compound; symmetry; theory; result
monoclinic Sr3OTe2; C2/c; r2SCAN+rVV10; C46 0.5 GPa
monoclinic TiV; Pm; DFT (r2SCAN); "C11 179 GPa; C12 76.3 GPa; C13 86.2 GPa; C22 178 GPa; C23 74.0 GPa; C33 165 GPa"
Ba5B4O10F2; C2/c; DFT (r2SCAN); "C44 27.7 GPa; C55 32.1 GPa; C66 22.1 GPa; C15 1.6 GPa; C25 0.2 GPa; C35 7.2 GPa"
triclinic SrZr(PO4)2; P-1; DFT (r2SCAN); "C24 -9.1 GPa; C25 -3.7 GPa; C26 10.1 GPa; C34 -14.0 GPa; C35 19.9 GPa; C36 -0.1 GPa"
monoclinic C7H10N2O5; P2_1; r2SCAN+rVV10; C46 -2.1 GPa
hexagonal Sc3Ni2In3; P-62m; DFT (r2SCAN); "C11 160 GPa; C12 71.9 GPa; C13 63.6 GPa; C33 125 GPa; C44 57.4 GPa"
monoclinic SrNiRuO6; C2; r2SCAN+U; C46 25.3 GPa
FeNi2; Immm; DFT (r2SCAN); "C44 145 GPa; C55 57.0 GPa; C66 138 GPa"